Crystal  Symmetry  System  Functional  Sommerfeld coefficient γ [mJ/(mol K²)]  experiment
orthorhombic NiW  #63  -  PBEsol+DMFT  3.826  -
trigonal PdCoSb2  #164  -  PBEsol+DMFT  7.556  -
tetragonal NbZrAs  #139  -  PBEsol+DMFT  3.924  -
V2InC  P63/mmc  -  PBEsol+DMFT  6.968  -
tetragonal NiCoSrP2(100) surface  #119  film thickness 3.8 Å  PBEsol+DMFT  16.900  -
tetragonal Co4Fe2CGe2(101) surface  #139  film thickness 8.3 Å  PBEsol+DMFT  93.87  -
tetragonal Ru8V  #139  -  PBEsol+DMFT  34.497  -
trigonal IrPtCo8  #156  -  PBEsol+DMFT  168.8  -
ScNiC2  P4/nmm  -  PBEsol+DMFT  4.632  -
hexagonal NbSi2C3  #186  -  PBEsol+DMFT  7.068  -
orthorhombic NiLa  #63  (001)-plane biaxial strain: +1%  PBEsol+DMFT  4.296  unstrained NiLa (Cmcm): Sommerfeld coefficient = 5 mJ/(mol K²)
trigonal Al2Fe3Si  #164  (0001)-plane biaxial strain: +1%  PBEsol+DMFT  22.062  -
rhombohedral Ga4Co3Pt  #146  -  PBEsol+DMFT  29.096  -
LaCoPO  P4/nmm  (100) surface, 3.9 Å film  PBEsol+DMFT  2.812  -
Ta2MoCrN4  P-6m2  (11-20) surface, 4.2 Å film  PBEsol+DMFT  13.568  -
tetragonal ordered Ta0.5Nb0.5Ge0.5Si1.5  #99  -  PBEsol+DMFT  2.088  -
tetragonal Pt6TiMg  #123  -  PBEsol+DMFT  13.008  -
orthorhombic Cu3NiRu3  #42  -  PBEsol+DMFT  24.332  -
tetragonal RuSi  #129  -  PBEsol+DMFT  2.580  -
FeB2  -  (10-10) slab, approx. thickness 10 Å, Mn instead of the outermost Fe  PBEsol+DMFT  6.504  -
monoclinic NiPd2Si4  #12  +0.8% [100] uniaxial strain  PBEsol+DMFT  5.530  -
Ir4Cr  -  (110) slab, ~8 Å thick ({210} of the parent cubic lattice), outermost Ir replaced by Ni  PBEsol+DMFT  29.840  -
cubic AuNi4Lu  #216  -  PBEsol+DMFT  26.946  -
Ni2RhAl4  I4/mmm  -  PBEsol+DMFT  17.297  -
tetragonal Cu3Co4  #139  -  PBEsol+DMFT  126.14  -
TiMoGe2Si2  Amm2  -  PBEsol+DMFT  6.264  -
monoclinic Al7Co2Fe2(010) surface  #12  film thickness 7.4 Å  PBEsol+DMFT  54.93  -
TiCo3  P63/mmc  (0001) surface, 10.3 Å film  PBEsol+DMFT  30.436  -
Ti6InSn  P-6m2  -  PBEsol+DMFT  18.304  -
CuAl2-type FeGe2  -  -  PBEsol+DMFT  30.45  -
monoclinic Al3Ag3Co2(010) surface  #8  film thickness 4.3 Å  PBEsol+DMFT  76.840  -
tetragonal V2Ba3O7  #139  -  PBEsol+DMFT  24.17  -